1. Na2RuTaO6 (P21/c): r2SCAN meta-GGA decomposition energy (negative if stable) 20 meV per atom
2. CaBi2Cl2 (calcium bismuth chloride) (#166): r²SCAN+rVV10 decomposition energy (negative if stable) 76 meV per atom
3. MnRuO4 (manganese ruthenium oxide) (#109): r2SCAN meta-GGA decomposition energy (negative if stable) 3 meV per atom
4. W2TcAsSe5 (#8): optB86b-vdW decomposition energy (negative if stable) 54 meV per atom